Simulation summary

| formula | symmetry | method | remark | result |
|---|---|---|---|---|
| orthorhombic BaAl$_2$Si$_2$ | #62 | r²SCAN with spin–orbit coupling | The undoped crystal's own electrons and holes change the coefficient by 10 μV/K or more up to 10²⁰ per cm³ at 300 K, up to 10²⁰ at 600 K and up to 10²¹ at 900 K, and the second set's often at heavier doping and lower temperature too. Those values, of which some even have their sign reversed, hang on the overlap, and on giving electrons and holes the same relaxation time. r2SCAN can close a real gap. HSE06 gives these bands no gap | c-axis electrical conductivity per relaxation time σ/τ of the undoped material at 300 K 6.8 ×10¹⁸ per Ω m s; c-axis electrical conductivity per relaxation time σ/τ of the undoped material at 600 K 9.1 ×10¹⁸ per Ω m s; c-axis electrical conductivity per relaxation time σ/τ of the undoped material at 900 K 12 ×10¹⁸ per Ω m s |
| Sn4GeSe5 | I4 | r²SCAN with spin–orbit coupling | The undoped crystal's own electrons and holes change the coefficient by 10 μV/K or more up to 10¹⁹ per cm³ at 600 K and up to 10²⁰ at 900 K, and the second set's often at heavier doping and lower temperature too. Those values hang on the gap, and on giving electrons and holes the same relaxation time. r2SCAN usually makes a gap too narrow. HSE06 gives these bands a gap of 0.34 eV | undoped electrical conductivity over relaxation time at 300 K 0.029 ×10¹⁸ per Ω m s; undoped electrical conductivity over relaxation time at 600 K 1.0 ×10¹⁸ per Ω m s; undoped electrical conductivity over relaxation time at 900 K 4.3 ×10¹⁸ per Ω m s |
| BaMg2Pb2 | P4/nmm | HSE06 with spin–orbit coupling | - | intrinsic σ/τ along the a axis at 300 K 370 ×10¹⁸ per Ω m s; intrinsic σ/τ along the a axis at 600 K 350 ×10¹⁸ per Ω m s; intrinsic σ/τ along the a axis at 900 K 340 ×10¹⁸ per Ω m s; c-axis electrical conductivity per relaxation time σ/τ of the undoped material at 600 K 11 ×10¹⁸ per Ω m s; c-axis electrical conductivity per relaxation time σ/τ of the undoped material at 900 K 12 ×10¹⁸ per Ω m s |
| monoclinic SrTeSe$_2$ | #6 | r²SCAN with spin–orbit coupling | The undoped crystal's own electrons and holes change the coefficient by 10 μV/K or more up to 10¹⁸ per cm³ at 600 K and up to 10¹⁹ at 900 K, and the second set's often at heavier doping and lower temperature too. Those values, of which some even have their sign reversed, hang on the gap, and on giving electrons and holes the same relaxation time. r2SCAN usually makes a gap too narrow. HSE06 gives these bands a gap of 0.78 eV | ratio of electrical conductivity to relaxation time along the highest-conductivity axis at 300 K without doping 0.00015 ×10¹⁸ per Ω m s; ratio of electrical conductivity to relaxation time along the highest-conductivity axis at 600 K without doping 0.052 ×10¹⁸ per Ω m s; ratio of electrical conductivity to relaxation time along the highest-conductivity axis at 900 K without doping 0.51 ×10¹⁸ per Ω m s; second-largest eigenvalue of the σ/τ tensor at zero doping and 300 K 0.00013 ×10¹⁸ per Ω m s; second-largest eigenvalue of the σ/τ tensor at zero doping and 600 K 0.039 ×10¹⁸ per Ω m s; second-largest eigenvalue of the σ/τ tensor at zero doping and 900 K 0.36 ×10¹⁸ per Ω m s |
| orthorhombic PbZrS$_3$ | #62 | r²SCAN with spin–orbit coupling | - | intrinsic σ/τ along the a axis at 900 K 0.00051 ×10¹⁸ per Ω m s; undoped conductivity σ along lattice vector b divided by scattering time τ at 900 K 0.0015 ×10¹⁸ per Ω m s; c-axis electrical conductivity per relaxation time σ/τ of the undoped material at 900 K 0.00011 ×10¹⁸ per Ω m s |
| monoclinic InSe$_2$ | #12 | HSE06 with spin–orbit coupling | - | ratio of electrical conductivity to relaxation time along the highest-conductivity axis at 600 K without doping 0.0019 ×10¹⁸ per Ω m s; ratio of electrical conductivity to relaxation time along the highest-conductivity axis at 900 K without doping 0.058 ×10¹⁸ per Ω m s; second-largest eigenvalue of the σ/τ tensor at zero doping and 600 K 0.0012 ×10¹⁸ per Ω m s; second-largest eigenvalue of the σ/τ tensor at zero doping and 900 K 0.035 ×10¹⁸ per Ω m s; undoped electrical conductivity normalised by relaxation time τ (third principal axis, 600 K) 0.00043 ×10¹⁸ per Ω m s; undoped electrical conductivity normalised by relaxation time τ (third principal axis, 900 K) 0.013 ×10¹⁸ per Ω m s |
| lautite (CuAsS) | Pnma | HSE06 with spin–orbit coupling | - | intrinsic σ/τ along the a axis at 300 K 1.2e-05 ×10¹⁸ per Ω m s; intrinsic σ/τ along the a axis at 600 K 0.0097 ×10¹⁸ per Ω m s; intrinsic σ/τ along the a axis at 900 K 0.13 ×10¹⁸ per Ω m s; undoped conductivity σ along lattice vector b divided by scattering time τ at 300 K 5.7e-05 ×10¹⁸ per Ω m s; undoped conductivity σ along lattice vector b divided by scattering time τ at 600 K 0.045 ×10¹⁸ per Ω m s; undoped conductivity σ along lattice vector b divided by scattering time τ at 900 K 0.58 ×10¹⁸ per Ω m s |
| AgTiO(AsO4) | C2/c | r²SCAN with spin–orbit coupling | The holes are so heavy that they may hop rather than move in bands, which the calculation assumes | undoped electrical conductivity over relaxation time at 900 K 0.00023 ×10¹⁸ per Ω m s |
| tetragonal AgIn$_3$Sb$_2$Te$_2$ | #115 | HSE06 with spin–orbit coupling | - | undoped electrical conductivity over relaxation time at 300 K 0.0046 ×10¹⁸ per Ω m s; undoped electrical conductivity over relaxation time at 600 K 0.16 ×10¹⁸ per Ω m s; undoped electrical conductivity over relaxation time at 900 K 0.62 ×10¹⁸ per Ω m s |
| tetragonal ordered Mg$_{0.2}$Hg$_{0.8}$Te | #119 | HSE06 with spin–orbit coupling | - | intrinsic σ/τ along the a axis at 300 K 0.015 ×10¹⁸ per Ω m s; intrinsic σ/τ along the a axis at 600 K 0.29 ×10¹⁸ per Ω m s; intrinsic σ/τ along the a axis at 900 K 0.91 ×10¹⁸ per Ω m s; c-axis electrical conductivity per relaxation time σ/τ of the undoped material at 300 K 0.012 ×10¹⁸ per Ω m s; c-axis electrical conductivity per relaxation time σ/τ of the undoped material at 600 K 0.24 ×10¹⁸ per Ω m s; c-axis electrical conductivity per relaxation time σ/τ of the undoped material at 900 K 0.73 ×10¹⁸ per Ω m s |
| Ca3SiO | Pnma | r²SCAN with spin–orbit coupling | The undoped crystal's own electrons and holes change the coefficient by 10 μV/K or more up to 10¹⁸ per cm³ at 600 K and up to 10¹⁹ at 900 K, and the second set's often at heavier doping and lower temperature too. Those values hang on the gap, and on giving electrons and holes the same relaxation time. r2SCAN usually makes a gap too narrow. HSE06 gives these bands a gap of 0.62 eV | undoped electrical conductivity over relaxation time at 600 K 0.22 ×10¹⁸ per Ω m s; undoped electrical conductivity over relaxation time at 900 K 1.1 ×10¹⁸ per Ω m s |
| orthorhombic Bi$_3$InS$_6$ | #36 | HSE06 with spin–orbit coupling | - | undoped electrical conductivity over relaxation time at 900 K 0.0018 ×10¹⁸ per Ω m s |
| hexagonal Pt$_9$Cu$_3$B$_5$ | #189 | HSE06 with spin–orbit coupling | - | undoped electrical conductivity over relaxation time at 300 K 210 ×10¹⁸ per Ω m s; undoped electrical conductivity over relaxation time at 600 K 220 ×10¹⁸ per Ω m s; undoped electrical conductivity over relaxation time at 900 K 220 ×10¹⁸ per Ω m s |
| orthorhombic Ba$_2$Si | #62 | r²SCAN with spin–orbit coupling | The undoped crystal's own electrons and holes change the coefficient by 10 μV/K or more up to 10¹⁸ per cm³ at 300 K, up to 10¹⁹ at 600 K and up to 10²⁰ at 900 K, and the second set's often at heavier doping and lower temperature too. Those values, of which some even have their sign reversed, hang on the gap, and on giving electrons and holes the same relaxation time. r2SCAN usually makes a gap too narrow. HSE06 gives these bands a gap of 0.32 eV | undoped electrical conductivity over relaxation time at 300 K 0.054 ×10¹⁸ per Ω m s; undoped electrical conductivity over relaxation time at 600 K 0.62 ×10¹⁸ per Ω m s; undoped electrical conductivity over relaxation time at 900 K 1.9 ×10¹⁸ per Ω m s |
| orthorhombic SrNb$_8$O$_{14}$ | #55 | r²SCAN with spin–orbit coupling | The undoped crystal's own electrons and holes change the coefficient by 10 μV/K or more up to 10¹⁸ per cm³ at 300 K, up to 10²⁰ at 600 K and up to 10²¹ at 900 K, and the second set's often at heavier doping and lower temperature too. Those values, of which some even have their sign reversed, hang on the gap, and on giving electrons and holes the same relaxation time. r2SCAN usually makes a gap too narrow. HSE06 gives these bands a gap of 0.92 eV | intrinsic σ/τ along the a axis at 300 K 0.0016 ×10¹⁸ per Ω m s; intrinsic σ/τ along the a axis at 600 K 0.17 ×10¹⁸ per Ω m s; intrinsic σ/τ along the a axis at 900 K 0.87 ×10¹⁸ per Ω m s; undoped conductivity σ along lattice vector b divided by scattering time τ at 300 K 0.0018 ×10¹⁸ per Ω m s; undoped conductivity σ along lattice vector b divided by scattering time τ at 600 K 0.19 ×10¹⁸ per Ω m s; undoped conductivity σ along lattice vector b divided by scattering time τ at 900 K 0.92 ×10¹⁸ per Ω m s |
| cubic Rb$_2$SnBr$_6$ | - | r²SCAN with spin–orbit coupling | - | undoped electrical conductivity over relaxation time at 900 K 0.00081 ×10¹⁸ per Ω m s |
| monoclinic ordered AgInTe$_{1.5}$S$_{0.5}$ | #5 | HSE06 with spin–orbit coupling | - | ratio of electrical conductivity to relaxation time along the highest-conductivity axis at 600 K without doping 0.00038 ×10¹⁸ per Ω m s; ratio of electrical conductivity to relaxation time along the highest-conductivity axis at 900 K without doping 0.015 ×10¹⁸ per Ω m s; second-largest eigenvalue of the σ/τ tensor at zero doping and 600 K 0.00029 ×10¹⁸ per Ω m s; second-largest eigenvalue of the σ/τ tensor at zero doping and 900 K 0.012 ×10¹⁸ per Ω m s; undoped electrical conductivity normalised by relaxation time τ (third principal axis, 600 K) 0.00027 ×10¹⁸ per Ω m s; undoped electrical conductivity normalised by relaxation time τ (third principal axis, 900 K) 0.011 ×10¹⁸ per Ω m s |
| CuScTe2 | R3m | HSE06 with spin–orbit coupling | - | intrinsic σ/τ along the a axis at 300 K 0.0013 ×10¹⁸ per Ω m s; intrinsic σ/τ along the a axis at 600 K 0.17 ×10¹⁸ per Ω m s; intrinsic σ/τ along the a axis at 900 K 1.1 ×10¹⁸ per Ω m s; c-axis electrical conductivity per relaxation time σ/τ of the undoped material at 300 K 0.00081 ×10¹⁸ per Ω m s; c-axis electrical conductivity per relaxation time σ/τ of the undoped material at 600 K 0.14 ×10¹⁸ per Ω m s; c-axis electrical conductivity per relaxation time σ/τ of the undoped material at 900 K 0.94 ×10¹⁸ per Ω m s |
| monoclinic PrP$_5$ | #11 | DFT-HSE06 | - | undoped electrical conductivity normalised by relaxation time τ (third principal axis, 300 K) 3.6e-05 ×10¹⁸ per Ω m s; undoped electrical conductivity normalised by relaxation time τ (third principal axis, 600 K) 0.018 ×10¹⁸ per Ω m s; undoped electrical conductivity normalised by relaxation time τ (third principal axis, 900 K) 0.19 ×10¹⁸ per Ω m s |
| Ag2GeS3 | Imm2 | HSE06 with spin–orbit coupling | - | undoped electrical conductivity over relaxation time at 600 K 0.0023 ×10¹⁸ per Ω m s; undoped electrical conductivity over relaxation time at 900 K 0.052 ×10¹⁸ per Ω m s |
| rhombohedral AgBi$_2$RhO$_6$ | #146 | HSE06 with spin–orbit coupling | - | intrinsic σ/τ along the a axis at 600 K 0.0048 ×10¹⁸ per Ω m s; intrinsic σ/τ along the a axis at 900 K 0.13 ×10¹⁸ per Ω m s; c-axis electrical conductivity per relaxation time σ/τ of the undoped material at 600 K 0.0035 ×10¹⁸ per Ω m s; c-axis electrical conductivity per relaxation time σ/τ of the undoped material at 900 K 0.091 ×10¹⁸ per Ω m s |
| monoclinic Ga$_2$Se$_2$S | #9 | r²SCAN with spin–orbit coupling | - | ratio of electrical conductivity to relaxation time along the highest-conductivity axis at 900 K without doping 0.00047 ×10¹⁸ per Ω m s; second-largest eigenvalue of the σ/τ tensor at zero doping and 900 K 0.00028 ×10¹⁸ per Ω m s; undoped electrical conductivity normalised by relaxation time τ (third principal axis, 900 K) 0.00022 ×10¹⁸ per Ω m s |
| bowieite (Rh$_2$S$_3$) | - | r²SCAN with spin–orbit coupling | The undoped crystal's own electrons and holes change the coefficient by 10 μV/K or more up to 10¹⁹ per cm³ at 600 K and up to 10²⁰ at 900 K, and the second set's often at heavier doping and lower temperature too. Those values hang on the gap, and on giving electrons and holes the same relaxation time. r2SCAN usually makes a gap too narrow | intrinsic σ/τ along the a axis at 300 K 0.00031 ×10¹⁸ per Ω m s; intrinsic σ/τ along the a axis at 600 K 0.058 ×10¹⁸ per Ω m s; intrinsic σ/τ along the a axis at 900 K 0.47 ×10¹⁸ per Ω m s; undoped conductivity σ along lattice vector b divided by scattering time τ at 300 K 0.00023 ×10¹⁸ per Ω m s; undoped conductivity σ along lattice vector b divided by scattering time τ at 600 K 0.057 ×10¹⁸ per Ω m s; undoped conductivity σ along lattice vector b divided by scattering time τ at 900 K 0.52 ×10¹⁸ per Ω m s |
| BiInTe | Pnma | r²SCAN with spin–orbit coupling | The undoped crystal's own electrons and holes change the coefficient by 10 μV/K or more up to 10¹⁹ per cm³ at 600 K and up to 10²⁰ at 900 K, and the second set's often at heavier doping and lower temperature too. Those values, of which some even have their sign reversed, hang on the gap, and on giving electrons and holes the same relaxation time. r2SCAN usually makes a gap too narrow. HSE06 gives these bands a gap of 0.37 eV | undoped electrical conductivity over relaxation time at 300 K 0.0098 ×10¹⁸ per Ω m s; undoped electrical conductivity over relaxation time at 600 K 0.41 ×10¹⁸ per Ω m s; undoped electrical conductivity over relaxation time at 900 K 1.8 ×10¹⁸ per Ω m s |
| TlAgSe | Pnma | HSE06 with spin–orbit coupling | - | undoped electrical conductivity over relaxation time at 600 K 0.00060 ×10¹⁸ per Ω m s; undoped electrical conductivity over relaxation time at 900 K 0.029 ×10¹⁸ per Ω m s |
| monoclinic ordered BaTe$_{0.5}$Se$_{0.25}$S$_{0.25}$ | #10 | r²SCAN with spin–orbit coupling | - | ratio of electrical conductivity to relaxation time along the highest-conductivity axis at 900 K without doping 0.00016 ×10¹⁸ per Ω m s; second-largest eigenvalue of the σ/τ tensor at zero doping and 900 K 0.00016 ×10¹⁸ per Ω m s; undoped electrical conductivity normalised by relaxation time τ (third principal axis, 900 K) 0.00013 ×10¹⁸ per Ω m s |
| rhombohedral CaIn$_2$As$_2$ | #166 | r²SCAN with spin–orbit coupling | The undoped crystal's own electrons and holes change the coefficient by 10 μV/K or more up to 10¹⁸ per cm³ at 600 K and up to 10¹⁹ at 900 K, and the second set's often at heavier doping and lower temperature too. Those values hang on the gap, and on giving electrons and holes the same relaxation time. r2SCAN usually makes a gap too narrow. HSE06 gives these bands a gap of 0.44 eV | undoped electrical conductivity over relaxation time at 600 K 0.12 ×10¹⁸ per Ω m s; undoped electrical conductivity over relaxation time at 900 K 0.62 ×10¹⁸ per Ω m s |
| tetragonal La$_2$HfN$_2$Se$_2$ | #139 | HSE06 with spin–orbit coupling | - | intrinsic σ/τ along the a axis at 900 K 0.00048 ×10¹⁸ per Ω m s; c-axis electrical conductivity per relaxation time σ/τ of the undoped material at 900 K 6.3e-05 ×10¹⁸ per Ω m s |
| orthorhombic BaLaCuTeS$_2$ | #63 | r²SCAN with spin–orbit coupling | The undoped crystal's own electrons and holes change the coefficient by 10 μV/K or more up to 10¹⁸ per cm³ at 900 K, and the second set's often at heavier doping and lower temperature too. Those values hang on the gap, and on giving electrons and holes the same relaxation time. r2SCAN usually makes a gap too narrow. HSE06 gives these bands a gap of 1.60 eV | intrinsic σ/τ along the a axis at 600 K 0.00014 ×10¹⁸ per Ω m s; intrinsic σ/τ along the a axis at 900 K 0.011 ×10¹⁸ per Ω m s; undoped conductivity σ along lattice vector b divided by scattering time τ at 600 K 1.8e-05 ×10¹⁸ per Ω m s; undoped conductivity σ along lattice vector b divided by scattering time τ at 900 K 0.0015 ×10¹⁸ per Ω m s; c-axis electrical conductivity per relaxation time σ/τ of the undoped material at 600 K 4.3e-05 ×10¹⁸ per Ω m s; c-axis electrical conductivity per relaxation time σ/τ of the undoped material at 900 K 0.0034 ×10¹⁸ per Ω m s |
| tetragonal ordered Ga$_{0.75}$Al$_{0.25}$P | #121 | r²SCAN with spin–orbit coupling | - | undoped electrical conductivity over relaxation time at 900 K 0.00014 ×10¹⁸ per Ω m s |
| trigonal ordered Cd$_{0.5}$Zn$_{0.5}$Se$_{0.5}$S$_{0.5}$ | #156 | HSE06 with spin–orbit coupling | - | intrinsic σ/τ along the a axis at 900 K 0.00033 ×10¹⁸ per Ω m s; c-axis electrical conductivity per relaxation time σ/τ of the undoped material at 900 K 0.00029 ×10¹⁸ per Ω m s |
| DyIr3B2 | P6/mmm | DFT-HSE06 | - | intrinsic σ/τ along the a axis at 300 K 280 ×10¹⁸ per Ω m s; intrinsic σ/τ along the a axis at 600 K 280 ×10¹⁸ per Ω m s; intrinsic σ/τ along the a axis at 900 K 270 ×10¹⁸ per Ω m s; c-axis electrical conductivity per relaxation time σ/τ of the undoped material at 300 K 600 ×10¹⁸ per Ω m s; c-axis electrical conductivity per relaxation time σ/τ of the undoped material at 600 K 620 ×10¹⁸ per Ω m s; c-axis electrical conductivity per relaxation time σ/τ of the undoped material at 900 K 640 ×10¹⁸ per Ω m s |